When SnPbTeSe [P1, #1] is calculated with DFT-PBE, the unit-cell volume (8 atoms) is 259.9 Å³. We ran r2SCAN+U on Ba10MnRu4O20 [I4/mmm] and found that its unit-cell volume (Z = 2) is 1069 Å³. When Fe5SiN6 [C2, #5] is calculated with DFT (r2SCAN), the unit-cell volume (24 atoms) is 257.0 Å³. We ran DFT (LDA) on LaSi2 [P6/mmm, #191] and found that its unit-cell volume (3 atoms) is 61.77 Å³ and its volume per atom is 20.59 Å³. We ran DFT (r2SCAN) on K2PdBr3Cl [Amm2, #38] and found that its unit-cell volume is 457.1 Å³ and its number of formula units Z is 2. We ran SevenNet-l3i5 (machine-learned potential) on Np4S3O [Pm-3m] and found that its unit-cell volume is 159.1 Å³ and its number of formula units Z is 1. We ran DFT (LDA) on TaSiC2 [Pmm2, #25] and found that its unit-cell volume (Z = 1) is 44.81 Å³. When MgGeSb2 [I-42d] is calculated with r2SCAN+rVV10, the unit-cell volume is 496.6 Å³, the number of atoms in the cell is 16 and the volume per atom is 31.04 Å³.